When a neutral vacancy on the Mn sublattice (next to 10 Mn and 2 Si) in tetragonal Mn₈Si [I4/mmm] (manganese-rich, 27 atoms/cell) is calculated with MACE-MPA-0 (machine-learned potential), the ΔEf is 1.9 eV.
When a neutral vacancy on the Cu sublattice (next to 3 Ca, 3 Cu and 4 Ga) in triclinic Ca₃Cu₈Ga₃ [P1̄] (pure-element reservoirs, 28-atom supercell) is calculated with r²SCAN+rVV10, the ΔEf is 0.8 eV.
We ran DFT-r2SCAN on a neutral vacancy on the Na sublattice (site 2 of 2) in rhombohedral Na₂YInI₆ [R3] (pure-element reservoirs, 30-atom supercell) and found that its ΔEf is 2.9 eV.
When a neutral Ir-on-Al antisite defect in hexagonal TaIrAl [P6̄2m] (pure-element reservoirs, 27-atom supercell) is calculated with PET-MAD-S 1.6 (machine-learned potential), the ΔEf is -0.2 eV.
We ran DFT-HSE06 on a neutral vacancy on the Ga sublattice in tetragonal SrCa₂Ga₂ [P4/mbm] (pure-element reservoirs, 30-atom supercell) (remark: doubtful: it includes the strain energy of another functional's geometry) and found that its ΔEf is 1.0 eV.
We ran DFT-r2SCAN on a neutral Ba vacancy in Ba2Mo3As3 [P-6m2] (site 1a at 0 0 0, Ba-rich) and found that its ΔEf is 2.5 eV.
We ran DFT-r2SCAN on a neutral Cu-on-Sb antisite defect in rhombohedral Cs₄RbCuSb₂ [R3̄m] (pure-element reservoirs, 32-atom supercell) and found that its ΔEf is 4.0 eV.
We ran r²SCAN+D3(BJ) on a neutral La-on-In antisite defect (8-fold site) in monoclinic La₃Zn₈In₃ [C2/m] (pure-element reservoirs, 28-atom supercell) (remark: doubtful: it includes the strain energy of another functional's geometry) and found that its ΔEf is 0.8 eV.
We ran r²SCAN+SOC on a neutral Al vacancy (4-fold site) in BaAgAl3 [I4mm] (25-atom cell, from the pure elements) and found that its ΔEf is 0.9 eV.
We ran PET-OMat-S (machine-learned potential) on a neutral V vacancy in VRh7 [Fm-3m] (32-atom cell, Rh-rich) and found that its ΔEf is 0.9 eV.
We ran MACE-MPA-0 (machine-learned potential) on a neutral H interstitial in La2Rh3Al [R-3m] (24-atom cell, from the pure elements) and found that its ΔEf is -0.2 eV.
When a neutral vacancy on the P sublattice (next to 3 Ga and 1 In) in rhombohedral In₃Ga₄P₄As₃ [R3m] (pure-element reservoirs, 42-atom supercell) is calculated with DFT-r2SCAN (remark: doubtful), the ΔEf is 3.3 eV.
We ran DFT-r2SCAN on a neutral Hf vacancy in Hf2Mn3Fe [R-3m] (Hf-rich) and found that its ΔEf is 3.7 eV.
We ran rVV10 on a neutral vacancy on the Se sublattice (site 8 of 8) in monoclinic ordered In₀.₆₂₅Ga₀.₃₇₅Se [Pm] (pure-element reservoirs, 32-atom supercell) and found that its ΔEf is 2.0 eV.
When a neutral vacancy on the Pa sublattice in tetragonal PaCl₄ [I4₁/amd] (protactinium-rich environment) is calculated with r²SCAN+rVV10, the ΔEf is 6.5 eV.
We ran DFT-r2SCAN on a neutral vacancy on the N sublattice in orthorhombic Hf₂CuN [Cmcm] (nitrogen-rich environment) and found that its ΔEf is 4.1 eV.
We ran r²SCAN+U on a neutral vacancy on the Mn sublattice in monoclinic MnH₂P₂O₇ [C2/c] (manganese-rich environment) and found that its ΔEf is 6.7 eV.
We ran DFT-r2SCAN on a neutral vacancy on the O sublattice in cubic perovskite SrNbO₃ (oxygen-rich environment) and found that its ΔEf is 6.4 eV.
When a neutral Y vacancy (12-fold site) in Y3Ru3Zn8 [C2/m] (28-atom cell, from the pure elements) is calculated with PET-MAD-S 1.6 (machine-learned potential), the ΔEf is 2.8 eV.
We ran r²SCAN+rVV10 on a neutral vacancy on the S sublattice in wurtz-stannite Cu₂CdSiS₄ (sulfur-rich environment) and found that its ΔEf is 2.9 eV.
We ran PET-MAD-S 1.6 (machine-learned potential) on a neutral Rh-on-Ru antisite (site 3 of 3) in Y2Ru3RhSi4 [P-4m2] (30-atom cell, from the pure elements) and found that its ΔEf is -0.5 eV.
When a neutral vacancy on the Cu sublattice in hexagonal LaCuIn [P6̄2m] (2d site at (1/3, 2/3, 0.5), Cu-rich limit) is calculated with DFT-r2SCAN, the ΔEf is 0.4 eV.
When a neutral Li vacancy (site 1 of 6) in Li3TaO4 [P2/c] (48-atom cell, from the pure elements) is calculated with MACE-MPA-0 (machine-learned potential), the ΔEf is 3.1 eV.
When a neutral Ge-on-Ni antisite (12-fold site) in Ni6Zn2Ge [P-62m] (27-atom cell, from the pure elements) is calculated with r²SCAN+rVV10 (remark: doubtful: it includes the strain energy of another functional's geometry), the ΔEf is 0.3 eV.
We ran PET-OMat-S (machine-learned potential) on a neutral Ta-on-Co antisite defect (site 3 of 3) in monoclinic TaMoCo₄ [C2/m] (pure-element reservoirs, 36-atom supercell) and found that its ΔEf is 0.1 eV.
When a neutral Se-on-P antisite defect in cubic Zn₄P₆N₁₂Se [I4̄3m] (pure-element reservoirs, 46-atom supercell) is calculated with DFT-PBEsol, the ΔEf is 7.3 eV.
We ran DFT-r2SCAN on a neutral vacancy on the O sublattice in cubic NaTlCu₁₂Al₁₆Th₂O₄₈ [Fm3̄] (oxygen-rich environment) and found that its ΔEf is 2.5 eV.
We ran DFT-PBEsol on a neutral native La interstitial in triclinic La₁₃Zn₂ [P1̄] (lanthanum-rich, 30 atoms/cell) and found that its ΔEf is 1.1 eV.
We ran DFT-r2SCAN on a neutral vacancy on the Ir sublattice in cubic Ti₂Ir₆B [Fm3̄m] (pure-element reservoirs, 36-atom supercell) (remark: doubtful) and found that its ΔEf is 2.1 eV.
When a neutral native Ca interstitial in trigonal CaH₂O₂ [P3̄m1] (pure-element reservoirs, 45-atom supercell) is calculated with DFT-r2SCAN (remark: doubtful: it includes the strain energy of another functional's geometry), the ΔEf is 2.3 eV.
When a neutral native O interstitial in rhombohedral Sc₆NbO₁₂ [R3̄] (pure-element reservoirs, 38-atom supercell) is calculated with DFT-PBEsol, the ΔEf is 0.7 eV.
We ran r²SCAN+rVV10 on a neutral Hf-on-Te antisite defect (next to 1 Hf and 2 Zr) in a sheet of ordered Hf₀.₅Zr₀.₅STe (pure-element reservoirs, 36-atom supercell) and found that its ΔEf is 4.4 eV.